First-principles data

| Formula | Space group | System | Theory | Remark | Result | expt. |
|---|---|---|---|---|---|---|
| Ca2Pd3ZnGe4 | P-4m2 | - | r2SCAN | - | DOS at E_F 0.41 per eV per atom | - |
| BaAg5 | P6/mmm, no. 191 | - | r2SCAN | - | average Bader volume of Ba 27.2 Å3; average Bader volume of Ag 21.8 Å3 | - |
| CaAg2ZnF8 | C2/m | - | HSE06 | doubtful: it includes the strain energy of another functional's geometry | heat of formation -2.08 eV atom⁻¹ | - |
| InMoO4 | P-3m1, no. 164 | - | r2SCAN + SOC | - | spin splitting of the valence band 0.00 meV; spin-splitting parameter α of the valence band 0.00 eV Å; conduction-band spin splitting 0.00 meV; linear spin-splitting coefficient of the conduction band 0.00 eV Å | - |
| Ag2Al5 | R-3m, no. 166 | - | r2SCAN | - | incompressibility 98 GPa | - |
| V5W2Mo5 | C2/m, no. 12 | - | r2SCAN | - | computed energy band gap 0.00 eV | - |
| Mn3IrRhSe8 | Cm, no. 8 | P = 2 GPa | PBEsol | not the ground state | lattice parameter a 11.78 Å; cell parameter along the b axis 7.087 Å; lattice constant c 5.876 Å; calculated density 7.619 g/cm3; mean NN distance 2.439 Å; shortest Ir–neighbor distance in the first coordination shell 2.424 Å | - |
| SrLaN2 | C2/m, no. 12 | - | r2SCAN | - | La 5d PDOS per atom integrated over occupied states 1.8; E_F-referenced center of mass of the occupied La 5d partial DOS -2.40 eV; La 4f PDOS per atom integrated over occupied states 0.2; E_F-referenced center of mass of the occupied La 4f partial DOS -2.07 eV; N 2p PDOS per atom integrated over occupied states 4.0; E_F-referenced center of mass of the occupied N 2p partial DOS -3.26 eV | - |
| FeN | F-43m, no. 216 | - | r2SCAN | - | iron phonon band centre 235 cm^-1; nitrogen phonon band centre 502 cm^-1 | - |
| ZnGaAlS4 | I-4, no. 82 | 600 K | r2SCAN | - | phonon thermal conductivity (κ_ph) 6.0 W/m-K; κ_lat without phonon-isotope scattering 6.1 W/m-K; lattice thermal conductivity at a grain size of 100 nm 3.3 W/m-K; thermal diffusivity α (lattice only) 3.1 mm²/s; heat capacity at constant volume (C_v) 1.91 MJ/(m³ K); anharmonic phonon linewidth as a percentage of phonon frequency (weighted by heat capacity) 2.0 | - |
| Ca2ScO3 (001) surface | Immm, no. 71 | 9.9 Å thick layer | HSE03 | - | mean density of states in a window of roughly ±0.2 eV centred on E_F 0.228 states/eV per atom | - |
| Mn3Fe | Immm, no. 71 | - | r2SCAN | metallic, and in good metals electrons carry most of the heat | B/G ratio 1.19; longitudinal acoustic velocity 5.15 km/s; transverse sound velocity 3.24 km/s; average acoustic velocity 3.57 km/s; T_D 457 K; κ_ph,min 1.2 W/m-K | - |
| NaAs | P21/c | - | r2SCAN | - | formation energy relative to the convex hull 0.0 meV/atom; cohesive energy per atom 2.49 eV atom⁻¹; calculated density 3.47 g/cm3 | - |
| Y5Sc | Cm, no. 8 | - | r2SCAN | - | DOS at E_F 0.86 per eV per atom | - |
| C16H21AlClN | P-1, no. 2 | - | r2SCAN+rVV10 | - | formation energy relative to the convex hull 152 meV/atom; cohesive energy per atom 4.70 eV atom⁻¹; calculated density 1.28 g/cm3 | - |
| NH4VO2(SO4)·3H2O | P21, no. 4 | holes in the valence band | r2SCAN + SOC | The holes are so heavy that they may hop rather than move in bands, which the calculation assumes | absolute Seebeck coefficient S(T = 600 K) at doping level N = 1e+18 cm⁻³ 838 μV/K; absolute Seebeck coefficient S(T = 600 K) at doping level N = 1e+19 cm⁻³ 640 μV/K; absolute Seebeck coefficient S(T = 600 K) at doping level N = 1e+20 cm⁻³ 441 μV/K; absolute Seebeck coefficient S(T = 600 K) at doping level N = 1e+21 cm⁻³ 242 μV/K | - |
| KNpVO6 | C2, no. 5 | - | HSE06 | - | largest sphere-integrated Np moment magnitude 0.81 Bohr magnetons | - |
| wadsleyite (Mg2SiO4) | Imma | Ag substituting for Si, 1 in 8 | LDA | - | computed widest band gap in the vicinity of the Fermi level 3.602 eV; computed occupied-unoccupied gap 0.064 eV | undoped Mg2SiO4 (forsterite, olivine, Pnma): band gap = 8.8 eV (approximate) |
| ZnGaAlGeN4 (110) surface | I-4, no. 82 | - | r2SCAN | - | surface energy 2.98 J/m² | - |
| V2O3F2 | P-1 | - | r2SCAN+U | - | Curie point T_c 121 K; mean-field ordering temperature 220 K; paramagnetic Curie temperature θ_p 217 K; width of the magnon spectrum 212 meV; spin wave stiffness parameter D_sw 126 meV Å²; exchange stiffness coefficient 1.3 pJ/m | - |
| CeB4 | P4/mbm | - | r2SCANh | - | heat of formation -0.67 eV atom⁻¹ | - |
| F-43m GaAs (110) grown on F-43m AlAs (110) | - | - | r2SCAN+rVV10 with HSE06 band edges | - | valence band offset (GaAs relative to AlAs) 0.645 eV; conduction band offset (GaAs relative to AlAs) -0.0289 eV | the interface of GaAs with AlAs: valence band offset = 0.5 eV (in size, film, approximate value, MBE grown), conduction band offset = 0.29 eV (AlAs's edge is the higher, 300 K) |
| Sb2S5 | P21/c, no. 14 | - | HSE06 | - | computed energy band gap 1.78 eV | - |
| TaW3 | P4/mmm, no. 123 | - | PBEsol + SOC | - | phonon cutoff energy 27 meV | - |
| Ni5GeGa | P4/mmm | - | PBEsol | without LO-TO splitting | top zone-centre optical mode 297 cm^-1 | - |
| SrCaSi | P4/nmm | - | r2SCAN | - | elastic tensor component C11 69.9 GPa; elastic tensor component C12 3.2 GPa; elastic tensor component C13 26.4 GPa; elastic tensor component C33 63.4 GPa; elastic tensor component C44 18.1 GPa; elastic tensor component C66 22.9 GPa | - |
| B2NP | P-4m2, no. 115 | uniaxial strain ∥ [001]: +1% | r2SCAN | - | E(ε) − E(0) 1.221 meV/atom; σ_uniaxial (tensile > 0) 4.787 GPa | - |
| Ta2Ru | P-3m1, no. 164 | Pt-for-Ru substitution (Pt_Ru), site fraction 1/12 | BEEF-vdW | - | mean density of states in a window of roughly ±0.4 eV centred on E_F 0.642 states/eV per atom | - |
| Cu2AgZn | Cmcm, no. 63 | - | r2SCAN | - | interband imaginary permittivity ε″ at 3 eV 5.4; interband imaginary permittivity ε″ at 5 eV 4.4 | - |
| Hf3VC2As2 | P3m1, no. 156 | - | r2SCAN | - | principal EFG component V_zz at the V site -1.21 ×10²¹ V/m²; EFG asymmetry (V) 0.50; absolute value of the nuclear quadrupole coupling constant of vanadium 1.52 MHz; highest nuclear quadrupole resonance frequency of vanadium 0.318 MHz | - |
| MnNi2RhN | P4/mmm, no. 123 | - | r2SCAN | - | absolute value of the nuclear quadrupole coupling constant of nickel 9.28 MHz; highest nuclear quadrupole resonance frequency of nickel 4.94 MHz; principal EFG component V_zz at the Rh site -1.02 ×10²¹ V/m²; EFG asymmetry (Rh) 0.00; principal EFG component V_zz at the N site -2.17 ×10²¹ V/m²; EFG asymmetry (N) 0.00 | - |
| Rb3Ge2TaO8 | P-3m1, no. 164 | - | r2SCAN | - | average Bader charge of Rb 0.87 e; average Bader charge of Ge 2.45 e; average Bader charge of Ta 3.11 e; average Bader charge of O -1.33 e | - |